[r2SCAN meta-GGA] Ti4NbN2 (R-3m): total magnetic moment per atom = 0.1 μB/atom
[r2SCAN meta-GGA] Mg4Sn (Imma): electronic density of states at the Fermi level N(EF) = 0.36 per eV per atom
[r2SCAN+rVV10] Sr2Pt4SnBi3 (P-4m2): R(450 nm) = 40 %, R(550 nm) = 55 %, R(633 nm) = 57 %, R(650 nm) = 56 %
[r2SCAN meta-GGA] Zr2CoBi (P21/m): E_form = -0.3 eV per atom